W5Cr (Cmmm, #65) | DFT-r2SCAN | calculated band gap 0.0 eV
ScAlN2 (R-3m, #166) | PBE0 | calculated band gap 2.2 eV
La2ScAlO6 (I4/m, #87), keeping the La2LuAlO6 lattice | DFT-r2SCAN | calculated band gap 4.0 eV
La8O3N4 (C2/m) | DFT-HSE06 | calculated band gap 0.0 eV